First-principles data

compound	symmetry	theory	remark	result
MgTiNi2Sn2	R3m	r2SCAN	-	unit-cell volume (hexagonal axes) 323.3 Å³; number of formula units Z 3; volume per atom 17.96 Å³
GeV4S8	F-43m	r2SCAN	-	unit cell volume (52 atoms) 939.6 Å³
C17H8F3N5	P-1	r²SCAN+rVV10	-	cell volume V 705.5 Å³; number of formula units Z 2
YLuTa2O8	C2	r2SCAN	-	unit-cell volume 290.6 Å³; number of formula units Z 2
Ge2Si	Pmn2_1	LDA	-	unit cell volume (12 atoms) 256.5 Å³
YIrAl	P-62m	PET-OMAD-S (machine-learned potential)	-	unit-cell volume (9 atoms) 167.7 Å³
TlVO3	P2_1/m	r²SCAN+U+rVV10	-	unit cell volume (10 atoms) 156.5 Å³
CaW2O6	P-31m	vdW-DF2	doubtful: it relaxed to a cell whose proportions differ from the given one's by over 8%	volume of the unit cell 124.8 Å³; number of formula units Z 1